Calculated properties

LaSc2 in R-3m by r2SCAN meta-GGA → field gradient Vzz (La) -10.2 ×10²¹ V/m², field gradient's asymmetry (La) 0.00, quadrupole coupling size (La) 50.6 MHz, highest NQR line (La) 10.9 MHz, field gradient Vzz (Sc) 1.76 ×10²¹ V/m², field gradient's asymmetry (Sc) 0.00
Cd5TeS4 in I-4m2, tellurium-on-cadmium antisite defect (Te_Cd), site 2a at 0 0 0 by DD-RSH-CAM (remark: further charges may be stable) → transition level above valence band (+2/+1) 0.15 eV, transition level below conduction band (+2/+1) 1.62 eV, transition level above valence band (+1/0) 0.56 eV, transition level below conduction band (+1/0) 1.20 eV, transition level above valence band (0/-1) 1.70 eV, transition level below conduction band (0/-1) 0.06 eV
Sr2CaWO6 in P21/c, substitutional lanthanum impurity at the strontium site (La_Sr) by r2SCAN with HSE06 band edges (remark: further charges may be stable) → transition level above valence band (+1/0) 3.87 eV, transition level below conduction band (+1/0) 0.76 eV
Ti8C5 (01-15) in R-3m by r2SCAN meta-GGA → surface energy 2.5 J/m2
C3H6N8O3 in P21/c by r2SCAN+rVV10 → mean Bader charge (C) 0.96 e, mean Bader charge (H) 0.52 e, mean Bader charge (O) -0.59 e, mean Bader charge (N) -0.53 e
Ir4Al5 in P-1 by MACE-MPA-0 (machine-learned potential) → energy of formation -0.6 eV/atom
InAlSb2 in I-42d by r2SCAN + spin-orbit coupling (remark: The undoped crystal's own electrons and holes change the coefficient by 10 μV/K or more up to 10¹⁸ per cm³ at 900 K, and the second set's often at heavier doping and lower temperature too. Those values hang on the gap, and on giving electrons and holes the same relaxation time. r2SCAN usually makes a gap too narrow. HSE06 gives these bands a gap of 1.15 eV) → undoped Seebeck coefficient with scattering by density of states (600 K) -674 μV/K, undoped Seebeck coefficient with scattering by density of states (900 K) -384 μV/K
Sc6Bi2As in P-62m by r2SCAN meta-GGA → resistivity times mean free path along worst axis 56.6 ×10⁻¹⁶ Ω m²
NiIr2Zn4 in I4/mmm by r2SCAN meta-GGA → electrons per atom (filled shells, Ni 3d) 9.1, band centre from the Fermi level (filled shells, Ni 3d) -1.44 eV, electrons per atom (filled shells, Ir 5d) 8.6, band centre from the Fermi level (filled shells, Ir 5d) -2.63 eV, electrons per atom (filled shells, Zn 3d) 10, band centre from the Fermi level (filled shells, Zn 3d) -7.16 eV
La3CuGe3 in Imm2, -3% biaxial strain in the (001) plane by r2SCAN meta-GGA → longest distance from Ge to its first shell of neighbours 2.589 Å, strain normal to the (001) plane 1.902 %
Ag4V2O7 (silver pyrovanadate) in Pbca by DFT (PBEsol) (remark: it relaxed far from the starting structure) → volume 14 Å³/atom
Y3RhIn2Al3 (10-10) in P-62m, 18.5 Å film by DFT (PBEsol) → surface energy 1.3 J/m2
Cm InGa3N4(010) [wurtzite (11-20)] on R-3m SrCN2(01-12) by r2SCAN+rVV10 with HSE06 band edges → valence offset (film less substrate) 0.66 eV, conduction offset (film less substrate) -1.56 eV
Ti2Ni2RhIrGa2 in P-4m2 by r2SCAN meta-GGA → field gradient Vzz (Ga) 0.28 ×10²¹ V/m², quadrupole coupling size (Ga) 1.14 MHz, highest NQR line (Ga) 0.571 MHz
K2Pu3O8(TeO3)2 in P-1 by r2SCAN meta-GGA → net moment 0.3 μB/atom
chalcopyrite copper iron sulfide by r2SCAN meta-GGA → mean Bader charge (Cu) 0.60 e, mean Bader charge (Fe) 1.17 e, mean Bader charge (S) -0.89 e